Computed values

Compound  Symmetry  Case  Method  Isomer shift against EuF3 (Eu) [mm/s]  Quadrupole coupling (Eu) [mm/s]  Field gradient Vzz (Eu) [×10²¹ V/m²]  Field gradient's asymmetry (Eu)
orthorhombic EuMgPd  Pnma  recoil-free γ-ray resonance absorption by europium-151  r²SCAN  -5.7  8.52  6.78  0.22